Calculated properties

r2SCAN+rVV10 predicts that F2Sn (Cc, monoclinic) has a ⟨V_Bader⟩(Sn) of 22.3 Å^3 and a ⟨V_Bader⟩(F) of 14.5 Å^3.